Computed values

According to r2SCAN, Ta2Fe6B (I4/mmm) has a total magnetic moment per atom of 0.00 Bohr magnetons per atom.
According to r2SCAN, O₈SrTeV₂ (C2/m) has an E_hull of 60 meV/atom, a crystal binding energy relative to isolated atoms of 5.34 eV per atom, a crystallographic density D_x of 3.94 g/cm^3 and a formation energy per atom including spin-orbit coupling of -2.322 eV per atom.
According to r2SCAN, CdHgSTe (Pmm2) has a heat of formation of -0.42 eV per atom.
At the r²SCAN+U level, scandium vanadium oxide (Sc₂V₂O₇) (Fd3̄m) shows a crystallographic density D_x of 4.43 g/cm^3.
According to r2SCAN, magnesium gold arsenide (Mg₄Au₃As) (R3̄m) has an unscreened Drude plasma frequency ħω_p of 6.24 eV, a smallest eigenvalue of the unscreened plasma frequency tensor of 6.18 eV, an energy of the lowest-lying plasmon of 11.19 eV, a −Re(ε)/Im(ε) at a wavelength of 633 nm of 1.3, an α_s (opaque sample) of 24 % and a fraction of daylight transmitted by a 10-nm-thick film of 27 %.
According to r²SCAN+D3(BJ), GaIn₃SSe₃ (Cm) (+1.5% uniaxial deformation along [001]) has a lowest optical phonon frequency at Γ (imaginary shown as negative) of 44.24 cm^-1.
According to r²SCAN+rVV10, rubidium uranium plutonium sulfide (Rb₃UPu₂S₆) (C2/m) has a ⟨q_Bader⟩(Rb) of 0.79 e, a ⟨q_Bader⟩(U) of 2.00 e, a ⟨q_Bader⟩(Pu) of 1.78 e and a ⟨q_Bader⟩(S) of -1.32 e.
According to Meep, on r²SCAN, the Ca-Ga compound CaGa (Cmcm) has a WGP extinction ratio at λ = 365 nm of 17.6 dB and a wire grid polariser transmission at 365 nm of 62 %.
At the r²SCAN+rVV10 shifted to the HSE06 gap level, rubidium yttrium protactinium selenide (Rb₃Y₃PaSe₈) (R3̄m) shows a theoretical absorption onset relative to the band gap of 0.22 eV, an energy at which direct absorption first reaches 10 per micrometre of 4.36 eV, a direct absorption coefficient at 589 nm of 0.071 per μm and a theoretical maximum power conversion efficiency of a 0.5 μm thick solar cell from direct absorption of 9.6 %.
At the r2SCAN level, calcium gold tin germanide (CaAu₂SnGe) (P4/nmm) shows an EFG tensor eigenvalue V_zz for Ge of -1.21 ×10²¹ V/m², a η_Q(Ge) of 0.00, a magnitude of e²qQ/h at the Ge site of 5.76 MHz and a highest pure quadrupole resonance frequency of germanium of 0.960 MHz.
According to r2SCAN, palladium copper telluride (Pd₁₄CuTe) (Amm2) has a D(E_F) with spin-orbit interaction of 1.19 per eV per atom.
According to r2SCAN, AgAsNa₂S₄ (I4̄) has a r²SCAN energy gap without spin-orbit interaction of 1.42 eV.